{"formula": "Sr3Pt2Sn2", "sg": "Pbcm", "xc": "r2SCAN", "energy of formation [eV per atom]": -0.9}
{"formula": "BaZrWO6", "sg": "P-31c", "case": "n-type carriers", "xc": "HSE06+SOC", "highest power factor over relaxation time (300 K) [×10¹⁰ W/(m K² s)]": 9.5, "highest power factor over relaxation time (600 K) [×10¹⁰ W/(m K² s)]": 9.4, "highest power factor over relaxation time (900 K) [×10¹⁰ W/(m K² s)]": 8.8}
{"formula": "Ba4As2BrI", "sg": "R-3m", "xc": "SevenNet-0 (machine-learned potential)", "lowest optical phonon at the zone centre (negative if imaginary) [cm⁻¹]": 26.23}
{"formula": "rocksalt RbH", "sg": "Fm-3m", "xc": "HSE06+D3", "lattice constant a [Å]": 5.843, "experiment": "a = 6.037 Å (rock salt, X-ray diffraction)"}
{"formula": "Ag3HfF8", "sg": "Pm-3m", "xc": "r2SCAN", "mean spins with what they induce (Ag) [μB]": 0.33}
{"formula": "CuInZrSe3", "sg": "P21/m", "xc": "PET-OMat-S (machine-learned potential)", "remark": "without LO-TO splitting", "top optical phonon [cm⁻¹]": 231}
{"formula": "Sc4GeAs2P", "sg": "P2/m", "xc": "r2SCAN", "interband ε2 (0.5 eV)": 29, "interband ε2 (0.75 eV)": 28, "interband ε2 (1 eV)": 21, "interband ε2 (1.25 eV)": 15, "interband ε2 (1.5 eV)": 12, "interband ε2 (2 eV)": 9.7}
{"formula": "YSc2Ni2", "sg": "P4/mbm", "xc": "r2SCAN", "states at the Fermi level per eV per atom of its element (Y 4d)": 1.18, "states at the Fermi level per eV per atom of its element (Sc 3d)": 0.89, "states at the Fermi level per eV per atom of its element (Ni 3d)": 0.36}
{"formula": "C19H12ClF3O3", "sg": "P-1", "xc": "r2SCAN+rVV10", "calculated band gap [eV]": 2.2}
{"formula": "PdBr2", "sg": "C2/c", "xc": "r2SCAN+SOC", "remark": "The undoped crystal's own electrons and holes change the coefficient by 10 μV/K or more up to 10¹⁸ per cm³ at 600 K and up to 10¹⁹ at 900 K, and the second set's often at heavier doping and lower temperature too. Those values, of which some even have their sign reversed, hang on the gap, and on giving electrons and holes the same relaxation time. r2SCAN usually makes a gap too narrow. HSE06 gives these bands a gap of 1.84 eV", "undoped Seebeck coefficient (600 K) [μV/K]": -418, "undoped Seebeck coefficient (900 K) [μV/K]": -350}
{"formula": "Co2Ta9Se6", "sg": "P-62m", "xc": "r2SCAN", "net moment [μB per atom]": 0.0}
{"formula": "CsUTaO6", "sg": "Imma", "xc": "r2SCAN", "volume [Å³ per atom]": 18}